When tetragonal intermetallic La2Rh4ZnSn3 in P-4m2 is calculated with r2SCAN, the second-order elastic constant C11 is 138 GPa, the second-order elastic constant C12 is 100 GPa, the second-order elastic constant C13 is 111 GPa, the second-order elastic constant C33 is 144 GPa, the second-order elastic constant C44 is 23.5 GPa and the second-order elastic constant C66 is 27.2 GPa.
When Fm-3m K2Pt(110) on Fd-3m Si(110), fit 2 is calculated with r²SCAN+rVV10 with HSE06 band edges, the valence band lineup (film measured from the substrate) is -0.794 eV and the conduction band lineup (film measured from the substrate) is -0.0846 eV.
We ran r2SCAN on orthorhombic intermetallic Sr4Pd3Ga in Pmm2 and found that its mean Sr Bader volume is 22.0 Å³, its mean Pd Bader volume is 35.7 Å³ and its mean Ga Bader volume is 33.4 Å³.
When tetragonal intermetallic Y12InSn3 in P4/mmm is calculated with SevenNet-0 (machine-learned potential), the Voigt–Reuss–Hill shear modulus is 11.11 GPa, the VRH Young's modulus is 31.08 GPa, the C11 is 64.49 GPa, the C12 is 49.30 GPa, the C13 is 45.40 GPa and the C33 is 54.35 GPa.